With PET-MAD-S 1.6 (machine-learned potential), we obtain for Cd$_2$ZnS$_3$ (10$\bar{1}$0) (P6$_3$mc) (thickness t = 6.9 Å) a surface formation energy of 0.4 J m-2.